DFT results

| Crystal | Symmetry | Method | Δa/a (%) per 1% ΔV/V | Δb/b (%) per 1% ΔV/V | Percent expansion of the c axis for 1% volume expansion |
|---|---|---|---|---|---|
| Sr5Al2F16 | No. 68 | r²SCAN | 0.41 | 0.20 | 0.39 |
| Pd5Al3 | No. 55 | r²SCAN | 0.35 | 0.34 | 0.31 |